Calculated properties

With DFT (PBEsol), we obtain for monoclinic TaBiBa2O6 a cell volume V of 312.4 Å³ and a number of atoms in the cell of 20. Calculations on Ag3Rb2FrAs2 (R-3m, rhombohedral) with PET-MAD-S 1.6 (machine-learned potential) yield a cell volume V (hexagonal axes) of 762.8 Å³ and a number of atoms in the cell of 24. With DFT (PBEsol), we obtain for Sn3RhCa4 (Pmm2, orthorhombic) (remark: doubtful: it relaxed to a cell whose proportions differ from the given one's by over 8%) a cell volume V of 222.4 Å³ and a number of atoms in the cell of 8. With DFT (PBEsol), we obtain for ZnAg2La4Mg (C2/m, monoclinic) a cell volume V of 430.1 Å³ and a number of formula units Z of 2. With HSEsol, we obtain for anti-rutile Ti2N a cell volume V (6 atoms) of 70.96 Å³ and a volume per atom of 11.83 Å³. With DFT (r2SCAN), we obtain for CsSc4S6 (C2/m) a cell volume V (Z = 4) of 1025 Å³ and a volume per atom of 23.30 Å³. With DFT (r2SCAN), we obtain for Pt2NiSc (P4/mmm, tetragonal) a cell volume V (Z = 1) of 59.00 Å³ and a volume per atom of 14.75 Å³. Calculations on CoPd2HfSi4 (Pm, monoclinic) with PET-OMat-S (machine-learned potential) (remark: doubtful: it relaxed to a cell whose proportions differ from the given one's by over 8%) yield a cell volume V of 119.1 Å³, a number of formula units Z of 1 and a volume per atom of 14.89 Å³.